{"compound": "Sr₂Ni(PO₄)₂", "space_group": "P2₁/c", "system": "(100)-oriented surface, SrO termination above O, from the bulk band edges", "method": "DFT-HSE06", "surface electron affinity [eV]": 1.2}
{"compound": "Sn₂MoO₆", "space_group": "P4₂/mnm", "system": "(101)-oriented surface, O termination above Sn, O, O and Mo, from the bulk band edges", "method": "DFT-HSE06", "surface electron affinity [eV]": 3.2}